r²SCAN+SOC predicts that a Ge substitutional on Al (Ge<sub>Al</sub>) in CoAl<sub>2</sub> (P4/mmm) (substitution level 1/16) has a density of states within about 0.4 eV of the Fermi energy of 0.424 states/eV per atom. HSE06 predicts that TiCr<sub>2</sub>AlC<sub>2</sub> (P6<sub>3</sub>/mmc) has a density of states within about 0.4 eV of the Fermi energy of 0.260 states/eV per atom, a spin polarisation in the vicinity of the Fermi level of 17.98 % and a largest local spin magnetic moment μ<sub>spin</sub> of 2.142 μB. r2SCAN predicts that Ta<sub>2</sub>WV<sub>3</sub>C<sub>6</sub> (C2/m) has a density of states within about 0.4 eV of the Fermi energy of 0.459 states/eV per atom. PBEsol predicts that Cu<sub>2</sub>In (C2/c) has a density of states within about 0.4 eV of the Fermi energy of 0.281 states/eV per atom and a highest Γ-point phonon frequency of the simulation cell of 213.5 cm-1. OFR2 gives a neutral Pt antisite on the Zn site (Pt<sub>Zn</sub>) (8-fold site) in Mg<sub>5</sub>PtZn<sub>4</sub> (P4/mmm) (40-atom supercell) a density of states within about 0.4 eV of the Fermi energy of 0.306 states/eV per atom. N12 predicts that N substituting for B in AlB2-type VB2 (P6/mmm) (1 in 16) has a density of states within about 0.4 eV of the Fermi energy of 0.545 states/eV per atom. rev-vdW-DF2 gives LaMoN<sub>2</sub> (P4/mmm) a density of states within about 0.4 eV of the Fermi energy of 0.334 states/eV per atom. PBEsol predicts that WMo3O8 (Immm) (on the lattice of WTi3O8) has a density of states within about 0.4 eV of the Fermi energy of 0.484 states/eV per atom.